DFT results

Formula  Space group  Case  Theory  Result
BaAl2Si2  Pnma  -  HSE06 + SOC  thermoelectric power of the undoped crystal parallel to the a axis at 300 K -11 μV/K; thermoelectric power of the undoped crystal parallel to the a axis at 600 K 9 μV/K; thermoelectric power of the undoped crystal parallel to the a axis at 900 K 40 μV/K; b-axis Seebeck coefficient αb (undoped, T = 300 K) 11 μV/K; b-axis Seebeck coefficient αb (undoped, T = 600 K) -20 μV/K; b-axis Seebeck coefficient αb (undoped, T = 900 K) -45 μV/K
Mg5AuIn  P4/mmm  -  r2SCAN meta-GGA  optical reflectivity R at 450 nm 75 %; optical reflectivity R at 550 nm 68 %; optical reflectivity R at 633 nm 73 %; optical reflectivity R at 650 nm 72 %
AgCuO2  C2/m, #12  Ag vacancy  HSE06 hybrid DFT  acceptor ionization energy (0/−) 0.10 eV; transition level ε(0/−) measured down from the CBM 0.79 eV
AgAu5Bi  P4/mmm, #123  -  r2SCAN meta-GGA  electric field gradient Vzz at Bi 6.19 ×10²¹ V/m²; Bi quadrupolar asymmetry parameter ηQ 0.00; absolute value of the nuclear quadrupole coupling constant of bismuth 63.2 MHz; Bi NQR frequency ν_NQR (highest line) 10.5 MHz